Ba2SrWO6 [Fm-3m]
functional: r²SCAN
V/N: 16 Å³/atom

(100)-oriented cubic lanthanum scandium fluoride LaScF6 surface [Fm-3m, no. 225], F termination above LaScF4
functional: r²SCAN
computed E_gap at the surface: 6.23 eV

YTiSb [P4/nmm]
functional: r²SCAN
shear modulus: 51.0 GPa
Young modulus: 128 GPa
Poisson coefficient: 0.26
calculated density: 6.11 g cm⁻³
inverse volume compressibility: 88.0 GPa
universal anisotropy index A^U: 0.93

tetragonal cesium cobalt iodide Cs2CoI5 [I4mm, no. 107]
functional: r2SCAN+U+rVV10
net spin moment: 0.2 Bohr magnetons per atom